PBE gives FeVO4 (Cmcm) a unit cell volume (24 atoms) of 296.1 Å³.
r2SCAN+U predicts that Ag$_{2}$Co$_{3}$P$_{4}$O$_{14}$ (P$\bar{1}$, No. 2) has a unit cell volume of 526.2 Å³ and a number of formula units Z of 2.
HSE06 gives FeCuO$_{3}$ (R$\bar{3}$, No. 148) a unit cell volume (hexagonal axes, Z = 6) of 290.4 Å³.
MS1 predicts that CoYBN (P4/nmm, No. 129) has a unit cell volume (8 atoms) of 89.61 Å³.
MACE-MPA-0 (machine-learned potential) gives AgNi$_{3}$Ru$_{2}$ (P4/mmm, No. 123) a unit cell volume (6 atoms) of 78.37 Å³.
PET-OMat-S (machine-learned potential) predicts that NiCoMoTi (F$\bar{4}$3m, No. 216) has a unit cell volume (Z = 4) of 207.4 Å³ and a volume per atom of 12.96 Å³.
r2SCAN predicts that Zn$_{6}$HfY (P$\bar{6}$m2, No. 187) has a unit cell volume (Z = 1) of 134.5 Å³.
r2SCANh gives Cu$_{3}$Na$_{2}$O$_{4}$ (Pnma, No. 62) a unit cell volume of 414.7 Å³, a number of atoms in the cell of 36 and a volume per atom of 11.52 Å³.